First-principles data

sodium arsenide (Fm-3m) was studied in r²SCAN + spin-orbit coupling, where its SO split-off energy equals 0.23 eV, its valence-band spin-splitting energy equals 0.00 meV, its linear spin-splitting coefficient for holes equals 0.00 eV Å, its conduction-band spin splitting Δ$_c$ equals 0.00 meV and its CB spin-splitting coefficient α equals 0.00 eV Å.
BaYPd$_2$As$_2$ (P-3m1) was studied in DFT-r2SCAN, where its average Bader charge of Ba equals 1.31 e, its average Bader charge of Y equals 1.85 e, its average Bader charge of Pd equals -0.65 e and its average Bader charge of As equals -0.93 e.
Sr$_2$Zn$_4$Ga (P2$_1$/m) was studied in DFT-r2SCAN, where its Zn 3d orbital occupancy per atom equals 10, its zinc 3d band centre (filled states only, Fermi level at zero) equals -7.46 eV, its Ga 4s orbital occupancy per atom equals 1.7, its gallium 4s band centre (filled states only, Fermi level at zero) equals -6.05 eV, its Ga 4p orbital occupancy per atom equals 3.5 and its gallium 4p band centre (filled states only, Fermi level at zero) equals -1.94 eV.
Within DFT-r2SCAN, Sc$_2$Pt$_2$SbAs (Pm) is found to have a shear modulus of elasticity of 54.6 GPa, a Young's modulus of 143 GPa, a Poisson's ratio (μ) of 0.31, a density ρ of 9.22 g/cm^3, a bulk modulus (K) of 126 GPa and an A^U of 0.23.
Fm-3m Au(100)/C2/m AlNbO$_4$(001), lattice match 2 was studied in r²SCAN+rVV10 (remark: this method failed a lab check: work of separation), where its work of separation W$_{sep}$ equals 0.615 J/m2.
BaZnSnS$_4$ (Fdd2) was studied in r²SCAN and r²SCAN+rVV10 (remark: signs depend on the cell's orientation), where its Pockels coefficient r$_{42}$ equals -2.26 pm/V, its Pockels coefficient r$_{23}$ equals -1.77 pm/V, its Pockels coefficient r$_{33}$ equals 1.26 pm/V, its Pockels coefficient r$_{13}$ equals 1.11 pm/V and its Pockels coefficient r$_{51}$ equals 1.08 pm/V.
Within r²SCAN+D4, ordered Sr$_{0.75}$Ca$_{1.25}$As (C2) is found to have an atomic volume of 29 Å3/atom.
Within r²SCAN+U, AgNiPuO$_6$ (P-31c) is found to have an Ag 4d partial density of states at the Fermi level per eV per Ag atom of 0.24, a Ni 3d partial density of states at the Fermi level per eV per Ni atom of 0.12, a Pu 6d partial density of states at the Fermi level per eV per Pu atom of 0.007, a Pu 5f partial density of states at the Fermi level per eV per Pu atom of 0.15 and an O 2p partial density of states at the Fermi level per eV per O atom of 0.10.